Simulation summary

| crystal | space group | theory | remark | result |
|---|---|---|---|---|
| monoclinic TlAsSe2 | P21, no. 4 | r²SCAN | - | cell volume 243.4 Å³; number of atoms in the cell 8; volume per atom 30.42 Å³ |
| Cu2CdSn3S8 | R-3m | r²SCAN | - | unit-cell volume (hexagonal axes) 920.6 Å³; number of atoms in the cell 42 |
| CuAg$_{2}$ | Fmmm | HISS | doubtful: the cells may differ in a second way, such as a distortion that only some of them made, so their differences needn't come from the stated change | cell volume V 190.5 Å³; number of atoms in the cell 12 |
| L12 ScAl$_{3}$ | Pm$\bar{3}$m | GGA-PBE | - | unit cell volume 69.25 Å³; number of formula units Z 1 |
| EuCo2Ge2 | I4/mmm | HSE | - | conventional cell volume (10 atoms) 167.2 Å³ |
| NaLi$_{2}$FeF$_{6}$ | P$\bar{3}$1c | r2SCAN+U | - | unit cell volume 227.6 Å³; number of atoms in the cell 20; volume per atom 11.38 Å³ |
| TlBa$_{2}$Ta$_{3}$O$_{10}$ | P4/mmm | r²SCAN | - | unit cell volume (Z = 1) 244.8 Å³ |
| Sr2B6O11 | P1 | GGA-PBE | - | cell volume V (Z = 1) 221.5 Å³; volume per atom 11.66 Å³ |
| LaLuO3 | P3m1 | MACE-MPA-0+D3(BJ) (machine-learned potential) | - | unit-cell volume (Z = 1) 71.62 Å³ |
| HfCrC | P$\bar{6}$2m | r²SCAN | - | unit cell volume 105.4 Å³; number of formula units Z 3; volume per atom 11.71 Å³ |
| AgIn$_{6}$Bi$_{2}$ | P2$_{1}$/c | r2SCAN+rVV10 | - | conventional cell volume (Z = 2) 476.3 Å³ |
| TaPtSi | Pnma | r²SCAN | - | volume of the conventional unit cell (12 atoms) 180.8 Å³ |
| spinel MnV$_{2}$O$_{4}$ | - | r2SCAN+D4 | - | cell volume 602.6 Å³; number of formula units Z 8 |
| HfSnS$_{4}$ | I2$_{1}$2$_{1}$2$_{1}$ | PET-OMAD-S (machine-learned potential) | - | conventional cell volume 1151 Å³; number of atoms in the cell 48; volume per atom 23.97 Å³ |
| Cd$_{4}$SeS$_{2}$Te | Cm | GGA-PBEsol | - | unit cell volume 444.1 Å³; number of formula units Z 2; volume per atom 27.75 Å³ |
| LiTiRhSn | F-43m | r²SCAN | - | volume of the unit cell (16 atoms) 245.7 Å³ |
| Gd$_{2}$SiO$_{5}$ | C2/c | r²SCAN | - | cell volume V 889.0 Å³; number of atoms in the cell 64 |
| NiMn$_{2}$SnO$_{6}$ | R3 | MACE-MPA-0 (machine-learned potential) | - | volume of the unit cell (hexagonal axes) 331.9 Å³; number of formula units Z 3 |
| LiZnP | F-43m | optB86b-vdW | - | volume of the conventional unit cell 186.8 Å³; number of formula units Z 4; volume per atom 15.57 Å³ |
| FePtCuNi2 | Pm | MACE-MPA-0 (machine-learned potential) | - | conventional cell volume (Z = 2) 126.3 Å³ |
| rutile HfO2 | P42/mnm | GGA-PBEsol | - | unit cell volume (Z = 2) 75.28 Å³ |
| Ti3Mo3PtAl | R3 | TM | - | unit cell volume (hexagonal axes, 24 atoms) 371.6 Å³; volume per atom 15.48 Å³ |
| Pb$_{7}$HgI$_{16}$ | C2/m | rev-vdW-DF2 | - | volume of the conventional unit cell (Z = 2) 2013 Å³ |
| Ga$_{4}$N$_{3}$As | Pmm2 | optB88-vdW | - | unit cell volume (8 atoms) 114.8 Å³ |